Computed values

optB88-vdW gives D022 niobium trialuminide (biaxially strained by -2.4% in the (110) plane, cell otherwise fixed) a lowest zone-centre optic mode frequency (negative when imaginary) of 170.2 cm⁻¹.
SevenNet-0 (machine-learned potential) gives PbZnTe2 [R-3m] (at 1.5 GPa) an average volume per atom of 28.5 Å³ per atom.
r2SCAN+rVV10 predicts that Cs2SnBr2F4 [I4/mmm, #139] has a 5p-projected electron count per Cs site in the occupied bands of 6.0, a mean energy of the filled cesium 5p states measured from the valence band edge of -5.89 eV, a 5s-projected electron count per Sn site in the occupied bands of 0.7, a mean energy of the filled tin 5s states measured from the valence band edge of -6.33 eV, a 5p-projected electron count per Sn site in the occupied bands of 0.9 and a mean energy of the filled tin 5p states measured from the valence band edge of -3.58 eV.
r2SCAN gives TiMnPt2 [I4/mmm, #139] (remark: without LO-TO splitting) a highest Γ-point phonon frequency of 264 cm⁻¹.